## HfZrFeCu (F-43m)
r2SCAN meta-GGA results
T_MF: 569 K
paramagnetic Curie temperature θ_p: 569 K
magnon bandwidth: 264 meV

## SnFeMnSe₃ (Cmcm)
r2SCAN+rVV10 results
calculated E_g: 0.00 eV

## Rb4PbBr6 (R-3c)
r2SCAN+rVV10 shifted to the HSE06 gap results
refractive index in the long-wavelength limit: 1.79
optical dielectric constant: 3.22
589 nm refractive index: 1.84
birefringence in the long-wavelength limit: 0.006
birefringence at a wavelength of 589 nm: 0.006
Abbe number: 22

## ZnIr₂Si (P4/mmm)
SevenNet-0 (machine-learned potential) results
elastic stiffness constant C44: 54.64 GPa
VRH Poisson's ratio: 0.421
speed of sound (longitudinal, polycrystalline): 5.001 km s⁻¹
speed of sound (shear waves, polycrystal): 1.845 km s⁻¹
θ_D from elastic constants: 257.5 K

## Fe₄TaHf (F4̄3m)
r2SCAN meta-GGA results
average Bader charge of Hf: 1.43 e
average Bader charge of Ta: 0.69 e
average Bader charge of Fe: -0.53 e

## MoZr₂Ba₃O₉ (C2/m)
r2SCAN+U results
G-modulus: 94.3 GPa
Young's modulus of elasticity: 238 GPa
lateral contraction ratio ν: 0.26
density: 6.39 g/cc
B: 166 GPa
universal anisotropy: 0.22

## BaMgSnSb2 (Cmc21)
r2SCAN+rVV10 results
Ba 5d partial density of states at the Fermi level per eV per Ba atom: 0.084
Sn 5s partial density of states at the Fermi level per eV per Sn atom: 0.036
Sn 5p partial density of states at the Fermi level per eV per Sn atom: 0.12
Sb 5s partial density of states at the Fermi level per eV per Sb atom: 0.012
Sb 5p partial density of states at the Fermi level per eV per Sb atom: 0.062

## Hg4ZnTe5 (R3m), electrons
r2SCAN with spin–orbit coupling results
remark: The undoped crystal's own electrons and holes change the coefficient by 10 μV/K or more up to 10¹⁸ per cm³ at 300 K, up to 10¹⁹ at 600 K and up to 10¹⁹ at 900 K, and the second set's often at heavier doping and lower temperature too. Those values hang on the overlap, and on giving electrons and holes the same relaxation time. r2SCAN can close a real gap
thermopower at 300 K for a doping level of 1e+18 cm⁻³: -79 μV/K
thermopower at 300 K for a doping level of 1e+19 cm⁻³: -55 μV/K

## SnHg₂Rb₂Te₄ (C2/m), Nd atom occupying a Hg lattice site (Nd_Hg)
r2SCAN+rVV10 with HSE06 band edges results
remark: 4f levels left out
(+1/0) thermodynamic transition level above the valence band edge: 0.74 eV
donor ionization energy (+1/0): 0.00 eV

## Nb2Rh2GaSb (I-42d), (101) surface, ending in half a plane of Rh over NbSb, Rh and NbGa
r2SCAN meta-GGA results
E_surf: 2.10 J/m²

## Ca2Pt6Si3 (P-62m)
r2SCAN meta-GGA results
density: 11.48 g/cc
energy above the convex hull of competing phases: 71 meV per atom
cohesive energy E_c: 5.69 eV atom⁻¹
total density of states (TDOS) at E_F: 0.33 per eV per atom

## SnInCo₂O₆ (R3)
r2SCAN+U results
single-crystal elastic constant C11: 322 GPa
single-crystal elastic constant C12: 150 GPa
single-crystal elastic constant C13: 116 GPa
single-crystal elastic constant C33: 240 GPa
single-crystal elastic constant C44: 71.9 GPa
single-crystal elastic constant C14: 6.4 GPa

## Bi3AlSb2O11 (Pc)
r2SCAN meta-GGA results
magnetization M: 0.00 Bohr magnetons per atom

## MnHg₂KCl₈ (P1̄)
r2SCAN+U+rVV10 results
electron DOS effective mass: 8.3 m₀
CB effective density of states at 300 K: 6e+20 per cm³
separation between the lowest conduction band and the next one of the same spin: 1.36 eV
m_h*: 7.2 m₀
valence-band density-of-states effective mass: 7.6 m₀
effective valence band density of states (300 K): 5.2e+20 per cm³

## SiO2 (P6222), +2.4% uniaxial strain along [0001], other dimensions held
G0W0+BSE results
lowest direct exciton binding energy: 1.156 eV
refractive index at 589 nm including excitonic effects: 1.522
experiment: unstrained SiO2 (high (β) quartz, P6222): refractive index 1.54 (at 589 nm, mean over directions, high-temperature form); unstrained SiO2 (α-quartz, P3121): exciton binding energy 0.6 eV (single crystal, approximate, absorption edge minus first exciton peak)

## A15 PtCr₃, P = 4.5 GPa
r2SCAN+SOC results
DOS within ~0.2 eV of E_F: 1.394 states/eV per atom

## a-As₃₄Ge₂₉S₃₇
r2SCAN+rVV10 results
remark: a learned potential made the glass
⟨Z*⟩ of As: 0.04 e
⟨Z*⟩ of Ge: 2.22 e
⟨Z*⟩ of S: -1.77 e

## (010) PbSr surface (Cmcm), terminated by Sr over Pb
r2SCAN meta-GGA results
shift of the outer Sr atoms toward the vacuum, relative to the slab midplane: -0.12 angstrom

## GaPt₃La₂Ge₄ (P4̄m2)
r2SCAN meta-GGA results
DOS at the Fermi level: 0.37 per eV per atom

## AgY₄ (I4/mmm)
r2SCAN meta-GGA results
largest local spin moment inside an integration sphere: 0.14 μ_B

## EuRuB4 (Pbam), (010) surface
r2SCAN meta-GGA results
E_surf: 2.41 J/m²

## Zn₆IrRu (Pmm2)
r2SCAN meta-GGA results
volume per atom: 13.5 Å³ per atom

## osarsite (OsAsS) (P2₁/c), temperature: 800
r2SCAN+rVV10 results
lattice thermal conductivity κ_L in the c direction at 800 K from the phonon BTE with the r2SCAN functional: 14.29 W/(m K)

## Bi₂PdRuZr₂ (I4̄2d), 600 K
r2SCAN meta-GGA results
percentage ratio of third-order to harmonic forces under classical thermal sampling: 20
4ph percentage of the scattering rate of heat-carrying modes: 6
wave-like tunneling share of κ_L in percent: 6